Calculated properties

Q: What does a dielectric-dependent hybrid + spin-orbit coupling give for the SrGeO3/LaAl0.25Ga0.75O3 heterojunction (substrate: SrGeO3(001)) (remark: this method failed a lab check: barrier for electrons)?
A: The ΔEc (second layer relative to the first layer) is 3.071 eV.

Q: What does a dielectric-dependent hybrid + spin-orbit coupling give for BaTiO3/YInO3 on SrTiO3(001) (remark: this method failed a lab check: barrier for electrons)?
A: The ΔEc (second layer relative to the first layer) is 1.768 eV.

Task: estimate the HSE06 + spin-orbit coupling result for the Si0.625Ge0.375/Si0.8125Ge0.1875 heterojunction (substrate: Ge(001)).
Answer: ΔEc (second layer relative to the first layer) -0.171 eV, ΔEv (first layer relative to the second layer) 0.082 eV, computed Eg(first layer) 0.602 eV and computed Eg(second layer) 0.513 eV

Q: What does HSE06 + spin-orbit coupling give for the In0.1875Ga0.8125As0.5625P0.4375/In0.1875Al0.8125P heterojunction (substrate: GaAs(001))?
A: The ΔEc (second layer relative to the first layer) is -0.182 eV, the ΔEv (first layer relative to the second layer) is 0.698 eV, the computed Eg(first layer) is 1.52 eV and the computed Eg(second layer) is 2.04 eV.

Q: What does HSE06 + spin-orbit coupling give for the GaAs/In0.625Al0.3125Ga0.0625P heterojunction (substrate: GaAs(001))?
A: The ΔEc (second layer relative to the first layer) is 0.284 eV, the ΔEv (first layer relative to the second layer) is 0.586 eV, the computed Eg(first layer) is 1.30 eV and the computed Eg(second layer) is 2.17 eV.

Q: What does HSE06 + spin-orbit coupling give for the AlAs/AlAs0.4375P0.5625 heterojunction (substrate: GaAs(001))?
A: The ΔEc (second layer relative to the first layer) is -0.263 eV, the ΔEv (first layer relative to the second layer) is 0.193 eV, the computed Eg(first layer) is 1.971 eV and the computed Eg(second layer) is 1.902 eV.

Q: What does a dielectric-dependent hybrid + spin-orbit coupling give for the β-Al0.5In0.5GaO3/β-Al0.25Ga1.75O3 heterojunction (substrate: β-Al0.25Ga1.75O3(010))?
A: The ΔEc (second layer relative to the first layer) is 0.392 eV, the computed Eg(first layer) is 4.691 eV and the computed Eg(second layer) is 5.310 eV.

Q: What does HSE06 + spin-orbit coupling give for Si0.75Ge0.15625Sn0.09375/Si on Si(001)?
A: The ΔEc (second layer relative to the first layer) is -0.017 eV, the ΔEv (first layer relative to the second layer) is 0.543 eV, the computed Eg(first layer) is 0.597 eV and the computed Eg(second layer) is 1.123 eV.

Q: What does HSE06 + spin-orbit coupling give for the Al0.4375Ga0.5625Sb/GaSb heterojunction (substrate: GaSb(110))?
A: The ΔEc (second layer relative to the first layer) is -0.333 eV, the ΔEv (first layer relative to the second layer) is -0.181 eV, the computed Eg(first layer) is 1.107 eV and the computed Eg(second layer) is 0.593 eV.

Task: estimate the a dielectric-dependent hybrid + spin-orbit coupling result for the β-AlGaO3/β-AlIn0.5Ga0.5O3 heterojunction (substrate: β-Ga2O3(001)).
Answer: ΔEc (second layer relative to the first layer) -0.730 eV, computed Eg(first layer) 6.04 eV and computed Eg(second layer) 5.14 eV

Q: What does HSE06 + spin-orbit coupling give for the In0.625Ga0.375As/AlAs0.6875Sb0.3125 heterojunction (substrate: InP(001))?
A: The ΔEc (second layer relative to the first layer) is 0.858 eV, the ΔEv (first layer relative to the second layer) is 0.129 eV, the computed Eg(first layer) is 0.536 eV and the computed Eg(second layer) is 1.523 eV.

Task: estimate the HSE06 + spin-orbit coupling result for the In0.5625Ga0.4375As/In0.1875Al0.8125As0.5Sb0.5 heterojunction (substrate: In0.625Al0.375As(001)).
Answer: ΔEc (second layer relative to the first layer) 1.05 eV, ΔEv (first layer relative to the second layer) -0.0298 eV, computed Eg(first layer) 0.540 eV and computed Eg(second layer) 1.56 eV

Q: What does HSE06 + spin-orbit coupling give for the In0.3125Ga0.6875As/Al0.0625Ga0.9375As0.75Sb0.25 heterojunction (substrate: GaAs(001))?
A: The ΔEc (second layer relative to the first layer) is 0.366 eV, the ΔEv (first layer relative to the second layer) is -0.219 eV, the computed Eg(first layer) is 0.878 eV and the computed Eg(second layer) is 1.03 eV.

Q: What does HSE06 + spin-orbit coupling give for Al0.9375Ga0.0625Sb/In0.875Al0.125As0.625Sb0.375 on In0.1875Ga0.8125Sb(110)?
A: The ΔEc (second layer relative to the first layer) is -1.162 eV, the ΔEv (first layer relative to the second layer) is -0.066 eV, the computed Eg(first layer) is 1.487 eV and the computed Eg(second layer) is 0.259 eV.

Q: What does HSE06 + spin-orbit coupling give for the In0.125Ga0.875N/GaN heterojunction (substrate: In0.125Ga0.875N(0001))?
A: The ΔEc (second layer relative to the first layer) is 0.291 eV, the computed Eg(first layer) is 2.689 eV and the computed Eg(second layer) is 3.040 eV.

Task: estimate the HSE06 + spin-orbit coupling result for the AlAs0.5625P0.4375/In0.5Al0.5P heterojunction (substrate: GaAs(001)).
Answer: ΔEc (second layer relative to the first layer) 0.217 eV, ΔEv (first layer relative to the second layer) 0.0685 eV, computed Eg(first layer) 1.91 eV and computed Eg(second layer) 2.20 eV